First-principles data

Q: What does TPSS give for zinc-blende GaSb in F-43m?
A: The conventional cell volume is 235.4 Å³ and the number of formula units Z is 4.

Task: estimate the r2SCAN+rVV10 result for Cu2WTe4 in I-42m.
Answer: conventional cell volume 389.3 Å³ and number of atoms in the cell 14

Task: estimate the PBEsol result for silver bismuth sulphide (AgBiS₂) in R3̄m.
Answer: conventional cell volume (hexagonal axes) 335.6 Å³ and number of formula units Z 3

Task: estimate the HSE06 result for Ga5O3(BO3)3 in R-3c.
Answer: conventional cell volume (hexagonal axes) 1114 Å³ and number of formula units Z 6

Q: What does LDA give for NbGa in P2₁/m?
A: The conventional cell volume is 63.32 Å³ and the number of formula units Z is 2.

Task: estimate the r2SCAN+U result for K₃CdNp₂O₉ in P3m1.
Answer: conventional cell volume 229.7 Å³, number of atoms in the cell 15 and volume per atom 15.31 Å³

Task: estimate the HSE06 result for LaTi₂Al₄ in I4/mmm.
Answer: conventional cell volume (14 atoms) 270.3 Å³

Task: estimate the LDA result for yttrium monoaluminate (YAlO₃) in Pmc2₁.
Answer: conventional cell volume (10 atoms) 105.2 Å³

Task: estimate the r2SCAN result for CsBaSb in P4/nmm.
Answer: conventional cell volume 320.1 Å³ and number of formula units Z 2

Task: estimate the r2SCAN result for Ti₇Fe₁₆AlSi₈ in Fm3̄m.
Answer: conventional cell volume 1431 Å³ and number of formula units Z 4

Task: estimate the r2SCAN result for Rb2Te3 in Immm.
Answer: conventional cell volume 403.5 Å³, number of atoms in the cell 10 and volume per atom 40.35 Å³

Q: What does r2SCAN+SOC give for Au₄Li₄Ge in I4/mmm?
A: The conventional cell volume (Z = 2) is 289.6 Å³ and the volume per atom is 16.09 Å³.

Q: What does PET-OMat-S (machine-learned potential) give for BaZnIn₃ in I4mm?
A: The conventional cell volume (10 atoms) is 284.5 Å³.

Q: What does r2SCAN give for La₂PO₂ in I4/mmm?
A: The conventional cell volume is 208.1 Å³ and the number of formula units Z is 2.

Task: estimate the PET-OMAD-S+D3(BJ) (machine-learned potential) result for V2Se3SH2 in Pm.
Answer: conventional cell volume (Z = 1) 104.7 Å³ and volume per atom 13.09 Å³

Q: What does PET-MAD-S 1.6 (machine-learned potential) give for LiCuIBr in P3m1?
A: The conventional cell volume (4 atoms) is 106.3 Å³.